{"compound": "FeIrAs4", "space_group": "P2/m", "method": "DFT-r2SCAN", "bandgap calculated with spin–orbit coupling (SOC) [eV]": 0.00}
{"compound": "Cu3Sb0.875As0.125S4", "space_group": "I-42m", "system": "random alloy", "method": "DFT-HSE06", "remark": "The semilocal gap was 0.15 eV narrower at other k-points than at the end members' valleys, so the gap is too wide by about that", "bandgap calculated with spin–orbit coupling (SOC) [eV]": 0.41, "calculated band-gap bowing [eV]": 0.26}